DFT results

At the HSE06+SOC level, n-type carriers in RbSc3F10 [Pmma, no. 51] shows a Seebeck coefficient at 300 K (doping 1e+18 per cm³) of -655 μV/K, a Seebeck coefficient at 300 K (doping 1e+19 per cm³) of -458 μV/K, a Seebeck coefficient at 300 K (doping 1e+20 per cm³) of -269 μV/K and a Seebeck coefficient at 300 K (doping 1e+21 per cm³) of -122 μV/K.
At the r2SCAN+SOC level, hole carriers in tellurium trioxide [C2/m, no. 12] shows a Seebeck coefficient at 300 K (doping 1e+18 per cm³) of 745 μV/K, a Seebeck coefficient at 300 K (doping 1e+19 per cm³) of 547 μV/K, a Seebeck coefficient at 300 K (doping 1e+20 per cm³) of 351 μV/K and a Seebeck coefficient at 300 K (doping 1e+21 per cm³) of 172 μV/K.
According to HSE06+SOC, n-type carriers in lithium nitrate [R-3c, no. 167] has a Seebeck coefficient at 300 K (doping 1e+18 per cm³) of -716 μV/K, a Seebeck coefficient at 300 K (doping 1e+19 per cm³) of -518 μV/K, a Seebeck coefficient at 300 K (doping 1e+20 per cm³) of -320 μV/K and a Seebeck coefficient at 300 K (doping 1e+21 per cm³) of -131 μV/K.
According to r2SCAN+SOC, hole carriers in Bi2Sb2Te3Se3 [R3m, no. 160] (remark: The undoped crystal's own electrons and holes change the coefficient by 10 μV/K or more up to 10¹⁹ per cm³ at 300 K, up to 10²⁰ at 600 K and up to 10²⁰ at 900 K, and the second set's often at heavier doping and lower temperature too. Those values hang on the gap, and on giving electrons and holes the same relaxation time. r2SCAN usually makes a gap too narrow. HSE06 gives these bands a gap of 0.06 eV) has a Seebeck coefficient at 300 K (doping 1e+19 per cm³) of 274 μV/K and a Seebeck coefficient at 300 K (doping 1e+20 per cm³) of 140 μV/K.